DFT results

CoBeB [Cmcm] / DFT (PBEsol) / bulk modulus 231 GPa
CsSrH3 [Pm-3m] / SevenNet-0 (machine-learned potential) / bulk modulus 21 GPa
TiCoAl5 [P4/mmm] / PET-OMat-S (machine-learned potential) / bulk modulus 107 GPa
niobium diboride [I41/amd] / DFT (r2SCAN) / bulk modulus 301 GPa
Heusler Pd2TiAl [Fm-3m] / DFT (r2SCAN) / bulk modulus 172 GPa
SmPdTl [P-62m] / DFT (r2SCAN) / bulk modulus 89 GPa
Co3Al2B2 [Cmmm] / DFT (r2SCAN) / bulk modulus 206 GPa
Y5S6 [C2/m] / DFT (r2SCAN) / bulk modulus 78 GPa
AuAg4 [I4/m] / hybrid DFT (HSE06) / bulk modulus 98 GPa
Zr6SiBi2 [P-62m] / DFT (r2SCAN) / bulk modulus 112 GPa
La3Au5Zn6 [Immm] / DFT (r2SCAN) / bulk modulus 93 GPa
C5H9N3 [P21/c] / r2SCAN+rVV10 / bulk modulus 16 GPa
Ca2NiPtN [P4/mmm] / DFT (r2SCAN) / bulk modulus 93 GPa
PbSc3Te6 [C2/m] / DFT (PBEsol) / bulk modulus 30 GPa
scheelite-type strontium chromate / DFT (r2SCAN) / bulk modulus 77 GPa
Cs2SnSe3 [C2/m] / r2SCAN+rVV10 / bulk modulus 15 GPa
Ba5(AsO4)3S [P21/m] / DFT (r2SCAN) / bulk modulus 60 GPa
CaZrRh [P4/nmm] / DFT (r2SCAN) / bulk modulus 65 GPa
lithium aluminum telluride [I-42d] / r2SCAN+rVV10 / bulk modulus 32 GPa
AcCd2Al2 [I4/mmm] / DFT (r2SCAN) / bulk modulus 64 GPa
CsBi2 [Fd-3m] / DFT (PBEsol) / bulk modulus 33 GPa
Th3P4-type La3S4 / PBEsol, Reuss's bound at 300 K, on the crystal relaxed again in that / bulk modulus 80 GPa [lab value: bulk modulus = 74 GPa]
BaP3 [C2/m] / DFT (r2SCAN) / bulk modulus 46 GPa
ZrTiSbAs [P63mc] / DFT (r2SCAN) / bulk modulus 112 GPa